Calculated properties

TM predicts that LaMn3O4 [Pm-3n, No. 223] has a unit cell volume (Z = 2) of 194.9 Å³ and a volume per atom of 12.18 Å³.

PET-OMat-S (machine-learned potential) gives TaTiHf2Nb2Si4 [P2/m] a unit cell volume of 165.3 Å³ and a number of formula units Z of 1.

r2SCAN+rVV10 predicts that Rb2PdBi2 [Cmcm, No. 63] has a unit cell volume (Z = 4) of 725.4 Å³.

r2SCAN+rVV10 predicts that SrAgBi [Pnma, No. 62] has a unit cell volume of 344.2 Å³ and a number of atoms in the cell of 12.

DFT (PBEsol) gives CoRhAg14 [Cmmm, No. 65] a unit cell volume of 515.1 Å³, a number of atoms in the cell of 32 and a volume per atom of 16.10 Å³.

MEAM (force field) predicts that FePt [Imm2] has a unit cell volume (Z = 8) of 214.7 Å³ and a volume per atom of 13.42 Å³.

optB86b-vdW gives TiRh7 [Fm-3m, No. 225] a unit cell volume of 442.8 Å³, a number of formula units Z of 4 and a volume per atom of 13.84 Å³.

r2SCAN+rVV10 predicts that Ag2TeBr6 [R-3, No. 148] has a unit cell volume (hexagonal axes) of 783.0 Å³, a number of atoms in the cell of 27 and a volume per atom of 29.00 Å³.

HSE06+D3 predicts that CdI2-type nickel dioxide has a unit cell volume (Z = 1) of 30.25 Å³.

SevenNet-0+D3(BJ) (machine-learned potential) predicts that Ba3AlO4F [I4/mcm] has a unit cell volume of 611.2 Å³, a number of formula units Z of 4 and a volume per atom of 16.98 Å³.

DFT-LDA gives cadmium thiogallate [P-42m, No. 111] a unit cell volume of 150.3 Å³, a number of formula units Z of 1 and a volume per atom of 21.48 Å³.

SevenNet-0 (machine-learned potential) gives Sr2CdAgIn2 [Cm, No. 8] a unit cell volume (12 atoms) of 348.9 Å³.

r2SCAN meta-GGA predicts that TaCo2Al5 [P2/m, No. 10] has a unit cell volume (8 atoms) of 111.8 Å³.

PET-MAD-S 1.6 (machine-learned potential) gives Li2CuBiS4 [I-42m] a unit cell volume (16 atoms) of 343.5 Å³.

r2SCAN meta-GGA predicts that Na2TaNbO4 [Pmma, No. 51] has a unit cell volume of 173.9 Å³ and a number of formula units Z of 2.

HSE06+D3(BJ) gives 1T-HfTe2 [P-3m1] a unit cell volume of 84.20 Å³, a number of atoms in the cell of 3 and a volume per atom of 28.07 Å³.

rev-vdW-DF2 gives WCrTe4 [P-6m2, No. 187] a unit cell volume of 153.2 Å³ and a number of atoms in the cell of 6.

TM predicts that KRuBi2O6 [R3, No. 146] (remark: doubtful) has a unit cell volume (hexagonal axes) of 456.7 Å³ and a number of formula units Z of 3.

r2SCAN meta-GGA predicts that LuPuO4 [R-3m, No. 166] has a unit cell volume (hexagonal axes) of 220.5 Å³ and a number of formula units Z of 3.

AM05 gives CsCl-type LiAg [Pm-3m] a unit cell volume (Z = 1) of 30.37 Å³ and a volume per atom of 15.19 Å³.

PET-OMat-S (machine-learned potential) gives ordered Hf0.5Ti0.5Si [Pmmm, No. 47] a unit cell volume (4 atoms) of 64.94 Å³.

PBEsol+D3 gives orthorhombic ZnSiN2 [Pna21] a unit cell volume of 163.6 Å³ and a number of formula units Z of 4.

DFT-LDA predicts that NbReSSe3 [P3m1, No. 156] has a unit cell volume (6 atoms) of 115.7 Å³.

revTPSS gives BAlP2 [R3m, No. 160] a unit cell volume (hexagonal axes) of 192.0 Å³ and a number of atoms in the cell of 12.

HSE06 hybrid DFT predicts that BaHf(BO3)2 [R-3, No. 148] has a unit cell volume (hexagonal axes, Z = 3) of 393.6 Å³.

WC predicts that Al4NP3 [Amm2, No. 38] has a unit cell volume of 280.6 Å³ and a number of formula units Z of 2.

BEEF-vdW gives L12 TiNi3 [Pm-3m] a unit cell volume of 47.51 Å³ and a number of atoms in the cell of 4.

rVV10 gives MoSeTe [P3m1, No. 156] a unit cell volume of 71.26 Å³, a number of atoms in the cell of 3 and a volume per atom of 23.75 Å³.

HSE06 hybrid DFT predicts that ordered Mg0.5Cd0.5S0.5Te0.25Se0.25 [P4/mmm, No. 123] has a unit cell volume (8 atoms) of 176.4 Å³.

r2SCAN+D4 gives TiH2(BH4) [Pban, No. 50] a unit cell volume (16 atoms) of 98.56 Å³.

rev-vdW-DF2 gives SnGeSeTe [P2_1/m, No. 11] a unit cell volume of 224.1 Å³ and a number of formula units Z of 2.

revPBE predicts that BaRu2P2 [I4/mmm, No. 139] has a unit cell volume (Z = 2) of 205.1 Å³ and a volume per atom of 20.51 Å³.